DFT results

compound & space group & method & remark & E$_{f}$ [eV/atom] & experimental value \\
\hline
B2 Co1 Ni2 Sc1 & Cccm, No. 66 & vdW-DF-cx & - & -0.57 & - \\
Cs1 H1 O4 Se1 & P2$_{1}$/c, No. 14 & DFT (r2SCAN) & - & -1.20 & - \\
Mo6 Ta2 Ti1 & P$\bar{3}$1m, No. 162 & PET-OMat-S (machine-learned potential) & - & -0.11 & - \\
Pt5Ge2 & C2/c & DFT (r2SCAN) & - & -0.27 & - \\
BaPdInSi2 & I4mm & DFT (r2SCAN) & - & -0.47 & - \\
Li3Cu4F12 & Im-3 & DFT (r2SCAN) & - & -2.20 & - \\
Al7 N8 Y1 & P3m1, No. 156 & DFT (r2SCAN) & - & -1.54 & - \\
Ta11 W5 & Pm, No. 6 & DFT (r2SCAN) & - & -0.04 & - \\
Cd1 Pt2 Si2 & C2/m, No. 12 & r2SCAN-L & doubtful: it includes the strain energy of another functional's geometry & -0.43 & - \\
BeHgSi2Sb4 & I-4 & DFT (r2SCAN) & - & 0.09 & - \\
Ba4 Se3 Te1 & I4/mmm, No. 139 & PBEsol+D3 & - & -1.95 & - \\
K3 Sc2 Se6 V1 & C2/m, No. 12 & r2SCAN+rVV10 & - & -1.64 & - \\
WCo8 & I4/mmm & DFT (LDA) & doubtful: it includes the strain energy of another functional's geometry & 0.05 & - \\
Ag1 Al2 Cu3 Ni1 & Cm, No. 8 & DFT-PBEsol & - & -0.21 & - \\
B2 K2 Se7 & C2/c, No. 15 & r2SCAN+rVV10 & - & -0.61 & - \\
Hg2 I1 P1 & Pnma, No. 62 & HSE06+D3 & - & -0.15 & - \\
Co1 Ge1 O6 Te1 & P$\bar{3}$1c, No. 163 & r2SCAN+U & - & -1.46 & - \\
Hf2MnCo & P4/mmm & DFT (r2SCAN) & - & -0.22 & - \\
C1 Zn1 Zr3 & Pm$\bar{3}$m, No. 221 & PET-MAD-S 1.6 (machine-learned potential) & - & -0.48 & - \\
Pt1 S6 Sn1 Ti1 & R3, No. 146 & vdW-DF-C09 & - & -0.88 & - \\
CaC2-type LuC$_{2}$ & - & BLYP & - & -0.23 & formation enthalpy = -117 kJ/mol (298 K) \\
F4 O3 P2 & Pcca, No. 54 & HSE06+D3 & - & -2.45 & - \\
Bi1 O6 P2 & Ccce, No. 68 & r2SCAN+rVV10 & - & -2.07 & - \\
BaCaMgSn2 & I-4m2 & DFT (r2SCAN) & - & -0.64 & - \\
Al1 Co2 Lu2 & Immm, No. 71 & DFT (r2SCAN) & - & -0.34 & - \\
Ga7 Pd1 Pr2 & P$\bar{4}$m2, No. 115 & DFT-PBEsol & - & -0.61 & - \\
Nb1 Ni3 Se5 & P2$_{1}$/m, No. 11 & r2SCAN+rVV10 & - & -0.53 & - \\
Nb1 O4 Si1 & I4$_{1}$/amd, No. 141 & DFT (r2SCAN) & - & -2.81 & - \\
Ga1 Mg1 Y1 Zn1 & F$\bar{4}$3m, No. 216 & DFT (r2SCAN) & - & -0.41 & - \\
Ni2Ga2Ge & P3m1 & DFT (r2SCAN) & - & -0.32 & - \\
BaSrCu2S3 & R3m & DFT (r2SCAN) & - & -1.42 & - \\
Ca4 S7 Se1 Si2 & Pm, No. 6 & PET-OMat-S (machine-learned potential) & - & -1.48 & - \\